formula; space group; system; method; remark; result
InGaTe2; P3m1; -2.4% biaxial strain in the (0001) plane; rVV10; -; lowest ω_opt(Γ) (< 0 if imaginary) 17.24 cm^-1
orthorhombic La3Pt4Zn4; Immm; -; r²SCAN; -; "average on-site harmonic force constant for lanthanum 84 N/m; average on-site harmonic force constant for platinum 88 N/m; average on-site harmonic force constant for zinc 82 N/m"
trigonal Cd3ZnS4; P3m1; Mn(Zn) center (site 1 of 2), 1 out of 6; PET-OMat-S (machine-learned potential); -; substitution energy 0.3 eV
orthorhombic NbRuSi2; Immm; -; r²SCAN; -; "mass per unit volume 7.25 g/cm³; decomposition energy (negative if stable) 38 meV/atom; energy of cohesion 6.15 eV per atom; DOS at E_F 0.49 per eV per atom"
monoclinic Ag2In2Se3S; C2; N(S) center; r²SCAN+rVV10 with HSE06 band edges; -; "number of singly occupied orbitals in the 0 charge state 1; number of singly occupied orbitals in the -1 charge state 0.00"
Ca2Ni3AgAs4; P-4m2; -; r²SCAN; -; "bandwidth of hyperbolic dispersion 0.00 eV; ⟨ε_2^inter⟩ (800–2500 nm) 38"
BaLaAuTe3; Cmcm; (010) surface, ending in Ba over 2 Te, from the bulk band edges; HSE06; -; surface electron affinity χ 1.9 eV
Ti3Co2In3; P-62m; -; PBEsol; -; "C33 208.4 GPa; C44 72.72 GPa; Poisson's ratio (Voigt–Reuss–Hill average) 0.281; polycrystalline longitudinal elastic wave velocity v_l 5.412 km/s; transverse sound velocity v_t of the polycrystalline aggregate 2.989 km/s; Debye characteristic temperature from elastic data 392.9 K"
monoclinic Ca2IrGaO6; C2/m; ε_biax = -0.75% in the (010) plane; PBEsol; -; net magnetic moment μ 0.2 μ_B/atom
monoclinic Ca8RhPd2; Cm; -; r²SCAN; -; E_form -0.3 eV per atom
tetragonal ErSF; P4/nmm; at a temperature of 600 K; r²SCAN; -; "phononic part of the thermal conductivity for heat flow along the crystallographic a axis 2.7 W/m·K; lattice contribution to the b-axis thermal conductivity 2.7 W/m·K; c-axis lattice thermal conductivity 2.1 W/m·K"
orthorhombic Hf4IrCu; Cmmm; -; r²SCAN; -; "Hf 5d contribution to N(E_F) in states per eV per Hf atom 0.42; Ir 5d contribution to N(E_F) in states per eV per Ir atom 0.31; Cu 3d contribution to N(E_F) in states per eV per Cu atom 0.071"
α-Al2O3; R-3c; Ge on Al's site next to Ti on Al's site; HSE06; some electrons of Ge_Al–Ti_Al(-3) may be the host's own; "(-2/-3) charge transition level above the VBM 7.85 eV; (-2/-3) charge transition level below the CBM 0.26 eV; (-3/-4) charge transition level above the VBM 7.89 eV; (-3/-4) charge transition level below the CBM 0.21 eV"
tetragonal LaPt2Si2; P4/nmm; -; r²SCAN; -; net magnetic moment μ 0.0 μ_B/atom
trigonal La3Pd9PtB2; P-3m1; -; r²SCAN; -; "reflectivity (450 nm) 44 %; reflectivity (550 nm) 49 %; reflectivity (633 nm) 53 %; reflectivity (650 nm) 53 %"
triclinic Y7C2NI12; P-1; -; r²SCAN+rVV10 shifted to the HSE06 gap; -; "refractive index in the long-wavelength limit 2.27; electronic part of the relative permittivity (ε_el) 5.16; real refractive index (589 nm) 2.45; optical anisotropy Δn in the long-wavelength limit 0.076; birefringence (λ = 589 nm) 0.138; direct optical absorption onset E_onset at 1 μm⁻¹ 2.85 eV"
rhombohedral CsTaWN4; R-3m; -; r²SCAN+rVV10; -; K_0 50 GPa
δ-Ni2Si (100)/monoclinic Y2SiO5 (20-1); -; -; r²SCAN+rVV10; this method failed a lab check: work of separation; work of separation 1.16 J/m^2
monoclinic GdBiO3; Cm; -; r²SCAN; -; "NN Bi–O separation 2.10 Å; NN Gd–O separation 2.24 Å"
orthorhombic NbO(N2H6)F5·H2O; Pnma; -; r²SCAN+rVV10; -; "m_h* along b 4.9 m₀; hole mass parallel to the c-axis 9.7 m₀; hole eff. mass (a direction) 28 m₀"
Cd3ZnSe4; P-43m; holes; HSE06+SOC; -; maximum power factor per unit relaxation time (PF/τ) for Seebeck magnitudes ≥ 100 μV/K at 600 K 23 ×10¹⁰ W/(m K² s)
hexagonal ScO; P-6m2; -; r²SCAN; -; E_form -3.0 eV per atom
trigonal Ga5Al3Se7S; P3m1; pressure: 2 GPa; r²SCAN+D3(BJ); -; electron band mass 0.60 m₀
tetragonal La2NiIr3Ge4; P-4m2; -; r²SCAN; -; "principal component of the electric field gradient at the lanthanum site 6.01 ×10²¹ V/m²; asymmetry parameter of the electric field gradient at La 0.53; modulus of the lanthanum nuclear quadrupole coupling e²Qq/h 29.9 MHz; max. NQR freq. (La) 6.22 MHz; principal component of the electric field gradient at the nickel site -4.36 ×10²¹ V/m²; asymmetry parameter of the electric field gradient at Ni 0.00"
Lu2CuO4; I4/mmm; -; HSE06; -; volume 12 A^3/atom
trigonal BaSi4O9; P321; Cr(Si) center, 6g site at (0.15, 0.66, 0.41); r²SCAN with HSE06 band edges; -; "(+2/+1) charge transition level above the VBM 0.40 eV; (+2/+1) charge transition level below the CBM 6.05 eV; (+1/0) charge transition level above the VBM 1.89 eV; (+1/0) charge transition level below the CBM 4.56 eV; (0/-1) charge transition level above the VBM 3.70 eV; (0/-1) charge transition level below the CBM 2.75 eV"
monoclinic MgSiAsP; Cc; -; r²SCAN; signs depend on the cell's orientation; "piezoelectric stress coefficient e11 0.01 C m⁻²; piezoelectric stress coefficient e12 -0.04 C m⁻²; piezoelectric stress coefficient e13 0.00 C m⁻²; piezoelectric stress coefficient e15 -0.12 C m⁻²; piezoelectric stress coefficient e24 0.12 C m⁻²; piezoelectric stress coefficient e26 0.02 C m⁻²"
tetragonal Nb2RhCu; P4/mmm; -; r²SCAN; -; "reflectivity (450 nm) 51 %; reflectivity (550 nm) 65 %; reflectivity (633 nm) 73 %; reflectivity (650 nm) 73 %"
MgZn2N2; P-3m1; at 300 K; r²SCAN; -; "phononic part of the thermal conductivity for heat flow along the crystallographic a axis 3.6 W/m·K; lattice contribution to the b-axis thermal conductivity 3.6 W/m·K; c-axis lattice thermal conductivity 3.7 W/m·K"
monoclinic AuZnSb2; Cm; -; r²SCAN; -; "CIE L* 82; CIE a* 0.00; CIELAB b* 0.00; chroma (C*_ab) 1"
orthorhombic Y2TiO5; Pnma; -; r²SCAN+rVV10; -; static dielectric constant 14
orthorhombic RbAgH2I4; I222; -; r²SCAN+D3(BJ); without LO-TO splitting; top zone-centre optical mode 721 cm^-1